First-principles data

We ran PBEsol+DMFT on ZrNbTa2Ge2 (P4mm, #99) and found that its electronic heat capacity coefficient γ is 6.996 mJ/(mol K²).

When Ni9Ga2Ge (P-3m1, #164) is calculated with PBEsol+DMFT, the electronic heat capacity coefficient γ is 58.01 mJ/(mol K²).

When Sr2WO4S (P-1, #2) is calculated with PET-MAD, harmonic, on a structure that the potential relaxed and DFT didn't, the ratio of the lowest phonon gap's upper edge to its lower (1 if there is no gap) by a learned potential is 1.92, the zero-point energy by a learned potential is 55.5 meV per atom and the vibrational entropy at 298 K by a learned potential is 216.8 J/(mol K).

We ran PET-OMAD-S (machine-learned potential) on InBi (indium bismuthide) (F-43m, #216) and found that its mean linear thermal expansion coefficient at 300 K is 7.075 10⁻⁶/K, its mean Grüneisen parameter at 300 K is 0.696, its heat capacity at constant pressure at 300 K is 49.12 J/(mol K) and its entropy at 298.15 K is 103.10 J/(mol K). Experimentally, InBi (P4/nmm) has a linear thermal expansion coefficient of -86 10⁻⁶/K (along c, 300 K). Experimentally, InBi (B10 tetragonal, P4/nmm) has a Grüneisen parameter of 0.6 (298 K, approximate value).

We ran PBEsol+DMFT on VMoNi12Ga2 (I4/mmm, #139) and found that its electronic heat capacity coefficient γ is 32.18 mJ/(mol K²).

When CsFe3(SeO3)2F6 (P-3m1) is calculated with r2SCAN+U, the vibrational entropy (50 K) is 47 J/(mol K), the vibrational entropy (100 K) is 137 J/(mol K), the vibrational entropy (200 K) is 304 J/(mol K), the vibrational entropy (298 K) is 437 J/(mol K), the vibrational entropy (600 K) is 713 J/(mol K) and the vibrational entropy (1000 K) is 932 J/(mol K).

When WCrSi2C4 (P3m1, #156) (on the lattice of WMoSi2C4) is calculated with PBEsol+DMFT, the electronic heat capacity coefficient γ is 28.560 mJ/(mol K²).

When Nb6CuP2 (P-62m, #189) (on the lattice of Zr6CuP2) is calculated with PBEsol+DMFT, the electronic heat capacity coefficient γ is 25.371 mJ/(mol K²).

We ran r2SCAN+U on MnAlIrO6 (P-31c, #163) and found that its isochoric heat capacity (50 K) is 10.8 J/(mol K), its isochoric heat capacity (100 K) is 45.0 J/(mol K), its isochoric heat capacity (200 K) is 116.1 J/(mol K), its isochoric heat capacity (298 K) is 160.2 J/(mol K), its isochoric heat capacity (600 K) is 204.3 J/(mol K) and its isochoric heat capacity (1000 K) is 216.9 J/(mol K).

When RbK3Pd2As2 (Pm, #6) is calculated with r2SCAN+rVV10, the energy above hull is 2 meV/atom, the cohesive energy is 2.80 eV/atom, the states at Fermi level is 0.33 per eV per atom, the unenhanced Sommerfeld coefficient is 6.16 mJ/(mol K²) and the density is 4.21 g/cm³.

When Mg12PdIn3 (P4/mmm, #123) is calculated with DFT-r2SCAN, the energy above hull is 29 meV/atom, the cohesive energy is 2.15 eV/atom, the states at Fermi level is 0.38 per eV per atom, the unenhanced Sommerfeld coefficient is 14.2 mJ/(mol K²) and the density is 3.64 g/cm³.

We ran DFT-r2SCAN on Rh5Ga2Si (Pbam) and found that its energy above hull is 0.0 meV/atom, its cohesive energy is 5.37 eV/atom, its states at Fermi level is 0.42 per eV per atom, its unenhanced Sommerfeld coefficient is 7.84 mJ/(mol K²) and its density is 10.52 g/cm³.

When a-Si52N34H14 (ρ = 2.393 g/cm³) is calculated with r2SCAN+rVV10 (remark: a learned potential made the glass), the vibrational entropy at 300 K is 1.48 k_B per atom and the zero-point energy is 112 meV/atom.

We ran r2SCAN+rVV10 on amorphous Sn65Ge22Zn13 oxide (remark: a learned potential made the glass) and found that its vibrational entropy at 300 K is 2.37 k_B per atom and its zero-point energy is 70.2 meV/atom.

When La2Pd3CuZn4 (P-4m2, #115) is calculated with DFT-r2SCAN, the energy above hull is 43 meV/atom, the cohesive energy is 3.56 eV/atom, the states at Fermi level is 0.54 per eV per atom, the unenhanced Sommerfeld coefficient is 12.8 mJ/(mol K²) and the density is 8.00 g/cm³.

When Ti4WCo3 (P4/mmm, #123) is calculated with DFT-r2SCAN, the energy above hull is 48 meV/atom, the cohesive energy is 5.38 eV/atom, the states at Fermi level is 0.62 per eV per atom, the unenhanced Sommerfeld coefficient is 11.68 mJ/(mol K²), the density is 8.16 g/cm³ and the formation energy with spin-orbit coupling is -0.270 eV/atom.

We ran r2SCAN+rVV10 on Nb4MoSe10 (R3m) and found that its energy above hull is 11 meV/atom, its cohesive energy is 4.95 eV/atom, its states at Fermi level is 0.32 per eV per atom, its unenhanced Sommerfeld coefficient is 11.1 mJ/(mol K²) and its density is 6.31 g/cm³.

We ran DFT-r2SCAN on PbPdO2 (lead palladium oxide) (Imma, #74) and found that its isochoric heat capacity (50 K) is 23.2 J/(mol K), its isochoric heat capacity (100 K) is 42.8 J/(mol K), its isochoric heat capacity (200 K) is 69.2 J/(mol K), its isochoric heat capacity (298 K) is 82.4 J/(mol K), its isochoric heat capacity (600 K) is 94.8 J/(mol K) and its isochoric heat capacity (1000 K) is 98.0 J/(mol K).

When amorphous As40Ge20Se40 is calculated with r2SCAN+rVV10 (remark: a learned potential made the glass), the vibrational entropy at 300 K is 4.69 k_B per atom and the zero-point energy is 28.3 meV/atom.

We ran DFT-r2SCAN on CaRh2B2 (I4/mmm, #139) and found that its energy above hull is 65 meV/atom, its cohesive energy is 5.70 eV/atom, its states at Fermi level is 0.09 per eV per atom, its unenhanced Sommerfeld coefficient is 1.05 mJ/(mol K²) and its density is 6.07 g/cm³.

We ran DFT-r2SCAN on AuCr2S4 (Fd-3m, #227) and found that its energy above hull is 58 meV/atom, its cohesive energy is 3.92 eV/atom, its states at Fermi level is 0.36 per eV per atom, its unenhanced Sommerfeld coefficient is 6.02 mJ/(mol K²), its density is 5.54 g/cm³ and its formation energy with spin-orbit coupling is -0.749 eV/atom.

When NiGe (P4/nmm) (-4.5% biaxial strain in the (110) plane) is calculated with PBEsol+DMFT, the electronic heat capacity coefficient γ is 1.782 mJ/(mol K²).

We ran PBEsol+DMFT on ScNi4Zn (F-43m, #216) and found that its electronic heat capacity coefficient γ is 12.426 mJ/(mol K²).

We ran r2SCAN+rVV10 on BaAgBi (P6_3/mmc, #194) and found that its vibrational entropy (50 K) is 35.1 J/(mol K), its vibrational entropy (100 K) is 76.2 J/(mol K), its vibrational entropy (200 K) is 124.8 J/(mol K), its vibrational entropy (298 K) is 154.2 J/(mol K), its vibrational entropy (600 K) is 206.1 J/(mol K) and its vibrational entropy (1000 K) is 244.2 J/(mol K).

When HfTiCSb (P-6m2, #187) (on the lattice of HfZrCSb) is calculated with PBEsol+DMFT, the electronic heat capacity coefficient γ is 6.512 mJ/(mol K²).

When LaRu2Si2 (I4/mmm, #139) is calculated with DFT-r2SCAN, the energy above hull is 0.0 meV/atom, the cohesive energy is 6.12 eV/atom, the states at Fermi level is 0.37 per eV per atom, the unenhanced Sommerfeld coefficient is 4.40 mJ/(mol K²) and the density is 7.38 g/cm³. As measured, it has a Sommerfeld coefficient of 6.5 mJ/(mol K²) (ThCr2Si2 type).

When HfPd2Si (P6_3/mmc, #194) is calculated with PBEsol+DMFT, the electronic heat capacity coefficient γ is 6.400 mJ/(mol K²).

We ran PBEsol+DMFT on Ta2VFe3 (R-3m) (+4.5% biaxial strain in the (0001) plane) and found that its electronic heat capacity coefficient γ is 23.682 mJ/(mol K²).

We ran DFT-r2SCAN on YTiIr (P4/nmm, #129) and found that its energy above hull is 34 meV/atom, its cohesive energy is 6.09 eV/atom, its states at Fermi level is 1.31 per eV per atom, its unenhanced Sommerfeld coefficient is 9.27 mJ/(mol K²), its density is 8.70 g/cm³ and its formation energy with spin-orbit coupling is -0.787 eV/atom.

We ran DFT-r2SCAN on K2MgF4 (I4/mmm) and found that its isochoric heat capacity (50 K) is 31.5 J/(mol K), its isochoric heat capacity (100 K) is 84.0 J/(mol K), its isochoric heat capacity (200 K) is 135.1 J/(mol K), its isochoric heat capacity (298 K) is 153.3 J/(mol K), its isochoric heat capacity (600 K) is 168.7 J/(mol K) and its isochoric heat capacity (1000 K) is 172.2 J/(mol K).

We ran r2SCAN+rVV10 on CsRhGe (P4/nmm, #129) and found that its energy above hull is 0.0 meV/atom, its cohesive energy is 3.98 eV/atom, its states at Fermi level is 0.38 per eV per atom, its unenhanced Sommerfeld coefficient is 2.70 mJ/(mol K²) and its density is 4.85 g/cm³.

We ran r2SCAN+rVV10 on Au2BiSb (Pmmn, #59) and found that its energy above hull is 29 meV/atom, its cohesive energy is 3.24 eV/atom, its states at Fermi level is 0.40 per eV per atom, its unenhanced Sommerfeld coefficient is 3.80 mJ/(mol K²), its density is 12.42 g/cm³ and its formation energy with spin-orbit coupling is 0.023 eV/atom.